Calculated properties

- MgP2 in Cmce, no. 64, electrons in the conduction band: r²SCAN + spin-orbit coupling maximum power factor divided by relaxation time at 300 K 6.7 ×10¹⁰ W/(m K² s), maximum power factor divided by relaxation time at 600 K 25 ×10¹⁰ W/(m K² s), maximum power factor divided by relaxation time at 900 K 51 ×10¹⁰ W/(m K² s)
- LaIrAsO in P4/nmm, no. 129: r2SCAN zz component of the La electric-field-gradient tensor in its principal axis system 3.88 ×10²¹ V/m², EFG asymmetry parameter η at the La site 0.00, magnitude of the La quadrupole coupling constant 19.3 MHz, highest pure quadrupole resonance frequency of lanthanum 4.14 MHz, zz component of the As electric-field-gradient tensor in its principal axis system -7.35 ×10²¹ V/m², EFG asymmetry parameter η at the As site 0.00
- Na2MgCl4 in Cmmm, no. 65: PBEsol+D3(BJ) direction-averaged optical dielectric constant 2.518, long-wavelength refractive index n_∞ averaged over polarisation directions 1.587 [experiment: Na2MgCl4 (Pbam): refractive index = 1.579 (at 589 nm, least principal value)]
- MnSiF6 (manganese fluosilicate) in P21/c, no. 14: r²SCAN+U electron effective mass m* 0.59 m_e
- HfSiO4 (hafnium(IV) silicate) in I41/amd, no. 141, vacant Hf site, defect formation energy minimized over growth conditions: r²SCAN with HSE06 band edges formation energy in the +3 charge state with the Fermi level at the valence band maximum 9.48 eV, formation energy in the +2 charge state with the Fermi level at the valence band maximum 10.19 eV, formation energy in the -3 charge state with the Fermi level at the valence band maximum 15.42 eV, formation energy in the -4 charge state with the Fermi level at the valence band maximum 17.94 eV
- Y5Pd2Al in I4/mcm, no. 140: r2SCAN V/N 25.5 Å^3/atom
- LaCuAlSi2 in I-4m2, no. 119: r2SCAN (remark: metallic, and in good metals electrons carry most of the heat) Wiedemann–Franz estimate of κ_e at T = 300 K 28 W/(m·K), Pugh's ratio B/G 2.12, longitudinal sound velocity v_L 5.50 km/s, S-wave velocity V_S 2.96 km/s, average speed of sound 3.30 km/s, Debye characteristic temperature 374 K, κ_L,min 0.92 W/(m·K)
- LaAu2AlSn in P4/nmm, no. 129: r2SCAN density of states at the Fermi energy including spin-orbit interaction 0.36 per eV per atom
- Mg2ZnMoO6 in R3, no. 146: r2SCAN Raman shift Δν̃ of the most intense peak 87 cm^-1, percent of the area under the Raman spectrum due to the strongest band 39, absolute Raman scattering efficiency of the strongest line 830 ×10⁻⁹ per cm per sr, Raman efficiency (total) 2100 ×10⁻⁹ per cm per sr, average electronic contribution to the dielectric constant 4.31
- Ta6W3Mo in P21/m, no. 11: r2SCAN ΔE_f -0.09 eV/atom
- SrCaMgS3 in C2/c, no. 15: r²SCAN+SOC hole conductivity effective mass (directional harmonic mean) 0.585 m_e
- CaCuOCl in R3m, no. 160: a learned potential, on a structure that the potential relaxed and DFT didn't MLIP-relaxed volume (no DFT relaxation) 19.65 Å^3/atom, energy of formation ΔE_f from a machine-learned interatomic potential at the geometry optimized with that potential rather than DFT -2.012 eV/atom, energy relative to competing phases from a machine-learning potential, on a geometry optimized with the potential but not with DFT 67 meV per atom
- HgSe (mercury(II) selenide) in Pnma, no. 62, ε_biax = -1.5% in the (100) plane: r²SCAN+D3(BJ) lattice parameter a 8.549 angstrom, length of lattice vector b 4.100 angstrom, unit-cell parameter c 6.225 angstrom, ρ_calc 8.511 g/cc, nearest-neighbor distance averaged over all atoms 2.557 angstrom, minimum distance from Se to its nearest neighbors 2.557 angstrom [experiment: unstrained HgSe (F-43m): density = 8.25 g/cm³ (300 K)]
- RaNi3V2O8(OH)2 in R-3m, no. 166: HSE06 calculated band-gap energy 3.90 eV
- Fr2HgF5 in P4/mmm, no. 123: HSE06 calculated direct band gap 1.64 eV, calculated E_g (with SOC) 1.64 eV
- Ga5AlAsSb5 in P3m1, no. 156, neutral vacant Ga site (site 2 of 5), relative to the pure elements, supercell of 36 atoms: LDA (remark: doubtful: it includes the strain energy of another functional's geometry) E_form 2.27 eV
- Fr2KMoCl6 in Fm-3m: r²SCAN+U+rVV10 electron effective mass m* 1.40 m_e
- CaCu2 in P6/mmm, no. 191: r2SCAN resistivity–mean free path product along the worst axis 16.8 ×10⁻¹⁶ Ω m²
- Hg2Ge2As3P in C2, no. 5: PBEsol ΔE_f 0.02 eV/atom
- Hf2ZrSb in Cmcm, no. 63: r2SCAN interband ε_2 at 3 eV 13, interband ε_2 at 5 eV 9.8
- CsAuSiSe3 in C2/m, no. 12: HSE06 calculated direct band gap 2.55 eV, calculated E_g (with SOC) 2.29 eV, calculated spin-orbit-corrected direct band-gap energy 2.53 eV
- Zn4Pb3SiAs8 in C2, no. 5: PET-OMAD-S (machine-learned potential) V/N 25.0 Å^3/atom
- TaIn2 in P4/mmm: HSE06 calculated band-gap energy 0.00 eV
- Li2RuSi3 in P63/mmc, no. 194: PBEsol ω_ln 19.7 meV, intrinsic London penetration depth 65 nm, coherence length ξ of the defect-free superconductor 16 nm, superconducting gap variation over the Fermi surface 40 %, electron–phonon coupling constant times mean square phonon energy 629 meV²